non-crystalline aluminum hafnium oxide (Al0.56Hf0.44O1.72)
functional: r2SCAN+rVV10
remark: a learned potential made the glass
constant-volume specific heat (harmonic approximation, 100 K): 0.137 J/(g K)
constant-volume specific heat (harmonic approximation, 150 K): 0.220 J/(g K)
constant-volume specific heat (harmonic approximation, 200 K): 0.290 J/(g K)
constant-volume specific heat (harmonic approximation, 250 K): 0.347 J/(g K)
constant-volume specific heat (harmonic approximation, 300 K): 0.390 J/(g K)
constant-volume specific heat (harmonic approximation, 400 K): 0.447 J/(g K)

amorphous Si54Mg40B6 oxide
functional: r2SCAN+rVV10
remark: a learned potential made the glass
constant-volume specific heat (harmonic approximation, 100 K): 0.282 J/(g K)
constant-volume specific heat (harmonic approximation, 150 K): 0.453 J/(g K)
constant-volume specific heat (harmonic approximation, 200 K): 0.595 J/(g K)
constant-volume specific heat (harmonic approximation, 250 K): 0.708 J/(g K)
constant-volume specific heat (harmonic approximation, 300 K): 0.801 J/(g K)
constant-volume specific heat (harmonic approximation, 400 K): 0.935 J/(g K)